Within r2SCAN meta-GGA, Y₂AgGa (Amm2) is found to have an E above hull of 48 meV/atom, an atomisation energy per atom of 3.98 eV per atom, an electronic density of states at the Fermi level N(EF) of 0.67 per eV per atom, a band value of the electronic specific heat coefficient of 6.28 mJ/(mol K²) and a density of 6.10 g/cm^3.